Calculated properties

r²SCAN gives URh6Si4 (space group P-6m2) a site moments (U) of 2.03 μB.